First-principles data

monoclinic BaB2C5 (C2)
functional: r²SCAN, at 300 K with vibrations
vibrationally corrected r²SCAN volume at 300 K: 13.49 Å^3/atom

trigonal CaZn7O8 (P3m1)
functional: r²SCAN, at 300 K with vibrations
vibrationally corrected r²SCAN volume at 300 K: 12.49 Å^3/atom

orthorhombic Th2Os3Al9 (Cmcm)
functional: r²SCAN, at 300 K with vibrations
vibrationally corrected r²SCAN volume at 300 K: 17.51 Å^3/atom